Calculated properties

Calculations on monoclinic HfV₁₁O₃₀ [Pm, No. 6] with r2SCAN+U yield a cell volume V (Z = 1) of 538.9 Å³.
Calculations on hexagonal SiSn [P6₃mc, No. 186] with MS2 yield a cell volume (8 atoms) of 216.4 Å³.
With r2SCAN+rVV10, we obtain for rhombohedral CaIn₂Se₄ [R-3m, No. 166] a volume of the conventional unit cell (hexagonal axes) of 611.3 Å³, a number of atoms in the cell of 21 and a volume per atom of 29.11 Å³.
Calculations on tetragonal Sc₅AlN₆ [P4/mmm, No. 123] with PET-OMat-S+D3(BJ) (machine-learned potential) yield a unit cell volume of 129.8 Å³, a number of formula units Z of 1 and a volume per atom of 10.82 Å³.